First-principles data

[r2SCAN] spinel CdRh2O4: highest NQR transition frequency for O = 0.201 MHz